DFT results

When Al-doped Cu6Sn5 (Al on 2/10 Sn sites) is calculated with DFT (r2SCAN), the relative formation volume is -4.57 %, the formation energy (E_form) is -0.0567 eV/atom and the energy above competing phases is 0.0465 eV/atom. We ran DFT (r2SCAN) on VWRuPt in Pmmm, No. 47 and found that its energy above the convex hull is 84 meV per atom, its E_coh per atom is 6.44 eV/atom, its total density of states (TDOS) at EF is 0.69 per eV per atom, its Sommerfeld parameter γ from the bare DOS at EF is 6.52 mJ/(mol K²), its ρ_calc is 15.39 g/cm3 and its ΔHf (incl. SOC) is -0.278 eV/atom. When MoRh in P4/mmm, No. 123 is calculated with PBEsol+DMFT, the γel is 2.804 mJ/(mol K²). When Co2Ni3 in I4/mmm, No. 139 is calculated with PBEsol+DMFT, the γel is 104.80 mJ/(mol K²). We ran DFT (r2SCAN) on TiV4Fe5 in P4/mmm, No. 123 and found that its energy above the convex hull is 45 meV per atom, its E_coh per atom is 4.76 eV/atom, its total density of states (TDOS) at EF is 0.74 per eV per atom, its Sommerfeld parameter γ from the bare DOS at EF is 17.5 mJ/(mol K²) and its ρ_calc is 6.87 g/cm3. When MgHfN2 in R-3m is calculated with DFT (r2SCAN), the S_vib at 50 K is 4.0 J/(mol K), the S_vib at 100 K is 16.0 J/(mol K), the S_vib at 200 K is 45.6 J/(mol K), the S_vib at 298 K is 72.4 J/(mol K), the S_vib at 600 K is 132.4 J/(mol K) and the S_vib at 1000 K is 180.8 J/(mol K). When PdNiIn2 in Fm-3m, No. 225 is calculated with PBEsol+DMFT, the γel is 4.332 mJ/(mol K²). When Na3Ce2ThTe6 in C2/m, No. 12 is calculated with r²SCAN+rVV10, the energy above the convex hull is 15 meV per atom, the E_coh per atom is 4.27 eV/atom, the total density of states (TDOS) at EF is 0.72 per eV per atom, the Sommerfeld parameter γ from the bare DOS at EF is 20.3 mJ/(mol K²), the ρ_calc is 5.63 g/cm3 and the ΔHf (incl. SOC) is -1.479 eV/atom. When ZrPtRuZn in F-43m is calculated with PBEsol+DMFT, the γel is 1.168 mJ/(mol K²). When MgMnSbO6 in P-31c is calculated with r²SCAN+U, the S_vib at 50 K is 8.1 J/(mol K), the S_vib at 100 K is 32.4 J/(mol K), the S_vib at 200 K is 94.5 J/(mol K), the S_vib at 298 K is 153.9 J/(mol K), the S_vib at 600 K is 287.1 J/(mol K) and the S_vib at 1000 K is 396.0 J/(mol K). We ran DFT (r2SCAN) on Ca2Pd6As2P3 in I4/mmm, No. 139 and found that its energy above the convex hull is 50 meV per atom, its E_coh per atom is 4.18 eV/atom, its total density of states (TDOS) at EF is 0.40 per eV per atom, its Sommerfeld parameter γ from the bare DOS at EF is 12.3 mJ/(mol K²) and its ρ_calc is 7.17 g/cm3. We ran PET-OMAD-S (machine-learned potential) on ordered Ge0.5Sn0.5O2 in P2/c, No. 13 and found that its min. optical phonon freq. at Γ (imag. as negative) is 147.3 1/cm, its directionally averaged linear coefficient of thermal expansion (CTE) at 300 K is 5.134 ×10⁻⁶ K⁻¹, its macroscopic Grüneisen parameter at 300 K is 1.096, its Cp(300 K) is 54.84 J/(mol K) and its entropy at 298.15 K is 48.42 J/(mol K). We ran r²SCAN+rVV10 on trizinc diantimonide (Zn3Sb2) in C2/m, No. 12 and found that its Cv (T = 50 K) is 58.5 J/(mol K), its Cv (T = 100 K) is 94.5 J/(mol K), its Cv (T = 200 K) is 115.0 J/(mol K), its Cv (T = 298 K) is 120.0 J/(mol K), its Cv (T = 600 K) is 123.5 J/(mol K) and its Cv (T = 1000 K) is 124.5 J/(mol K). When CoNi3Pd2 in P2/m, No. 10 is calculated with PBEsol+DMFT, the γel is 167.52 mJ/(mol K²). We ran PET-OMAD-S (machine-learned potential) on ordered Ga0.5Al0.5As0.5Sb0.5 in P3m1, No. 156 and found that its entropy at 298.15 K is 68.00 J/(mol K). When Ba2Cu3S5 in Cmmm, No. 65 is calculated with PBEsol+DMFT, the γel is 10.24 mJ/(mol K²). We ran DFT (r2SCAN) on ZrNi4Au in F-43m, No. 216 and found that its energy above the convex hull is 0.0 meV per atom, its E_coh per atom is 5.05 eV/atom, its total density of states (TDOS) at EF is 0.46 per eV per atom, its Sommerfeld parameter γ from the bare DOS at EF is 6.54 mJ/(mol K²), its ρ_calc is 11.15 g/cm3 and its ΔHf (incl. SOC) is -0.439 eV/atom. When Bi3InTe4 in Pm, No. 6 is calculated with r²SCAN+rVV10, the energy above the convex hull is 29 meV per atom, the E_coh per atom is 2.79 eV/atom, the total density of states (TDOS) at EF is 0.15 per eV per atom, the Sommerfeld parameter γ from the bare DOS at EF is 2.72 mJ/(mol K²), the ρ_calc is 7.67 g/cm3 and the ΔHf (incl. SOC) is -0.218 eV/atom. When Ca3Y2Mg4 in P-3m1, No. 164 is calculated with DFT (r2SCAN), the energy above the convex hull is 69 meV per atom, the E_coh per atom is 2.39 eV/atom, the total density of states (TDOS) at EF is 0.91 per eV per atom, the Sommerfeld parameter γ from the bare DOS at EF is 19.17 mJ/(mol K²) and the ρ_calc is 2.38 g/cm3. When Y2NiSi in P21/m is calculated with DFT (r2SCAN), the energy above the convex hull is 33 meV per atom, the E_coh per atom is 5.06 eV/atom, the total density of states (TDOS) at EF is 0.34 per eV per atom, the Sommerfeld parameter γ from the bare DOS at EF is 3.24 mJ/(mol K²) and the ρ_calc is 5.12 g/cm3. We ran PET-MAD, harmonic, at constant volume, on a structure that the potential relaxed and DFT didn't on Ca2LaGaS5 in Pnma, No. 62 and found that its harmonic heat capacity at 298 K by a learned potential is 207.0 J/(mol K). We ran PBEsol+DMFT on SrCuO2 in P4/mmm, No. 123 (with the lattice vectors of CaCuO2) and found that its γel is 2.944 mJ/(mol K²). When HfTiZr2N in Pmmm, No. 47 is calculated with PBEsol+DMFT, the γel is 12.330 mJ/(mol K²). When a (11-20)-oriented surface of cobalt aluminide (CoAl) in P3m1, No. 156 (4.0 Å thick layer) is calculated with PBEsol+DMFT, the γel is 34.56 mJ/(mol K²).